Computed values

We ran RPBE on trigonal ZrSiO4 (#164) and found that its unit cell volume (12 atoms) is 278.8 Å³. We ran HSE06 on orthorhombic LaPt2ZnAg (#22) and found that its volume of the conventional unit cell (20 atoms) is 405.2 Å³. When hexagonal GaS (#187) is calculated with PBE+D3(BJ), the cell volume V (Z = 4) is 173.4 Å³. We ran PBEsol on hexagonal RbNbNCl (#187) and found that its unit cell volume is 137.9 Å³, its number of atoms in the cell is 8 and its volume per atom is 17.24 Å³. When orthorhombic Cu2MnGeS2Te2 (#42) is calculated with PBEsol, the conventional cell volume is 705.8 Å³ and the number of atoms in the cell is 32. When CdTa2O6 (Pbcn) is calculated with HSE06, the unit cell volume is 439.9 Å³ and the number of atoms in the cell is 36. We ran PET-OMat-S (machine-learned potential) on orthorhombic Ru3Co (#25) and found that its unit cell volume is 52.07 Å³ and its number of formula units Z is 1. We ran r2SCAN+rVV10 on TlBa3US6 (R-3c) and found that its unit cell volume (hexagonal axes) is 1920 Å³, its number of atoms in the cell is 66 and its volume per atom is 29.09 Å³. When orthorhombic ScTeCl (#59) is calculated with optB86b-vdW, the unit-cell volume is 170.2 Å³ and the number of atoms in the cell is 6. We ran PBEsol on trigonal Mg6S5Te (#156) and found that its conventional cell volume (12 atoms) is 289.1 Å³ and its volume per atom is 24.10 Å³. When rhombohedral ZnSiN2 (#160) is calculated with PBEsol, the cell volume V (hexagonal axes, 12 atoms) is 125.1 Å³. We ran PET-OMat-S (machine-learned potential) on rhombohedral NiO (#166) and found that its volume of the conventional unit cell (hexagonal axes) is 56.57 Å³ and its number of formula units Z is 3. We ran PBEsol on orthorhombic YNi2Zn (#51) and found that its cell volume is 124.2 Å³ and its number of atoms in the cell is 8. When Mn3TeCl10 (Pnn2) is calculated with r2SCAN+rVV10, the unit-cell volume (28 atoms) is 660.5 Å³ and the volume per atom is 23.59 Å³. We ran optB88-vdW on Ir and found that its unit cell volume is 58.69 Å³ and its number of atoms in the cell is 4. We ran r²SCAN on tetragonal Sr4SnO5 (#139) and found that its unit cell volume is 378.2 Å³ and its number of formula units Z is 2.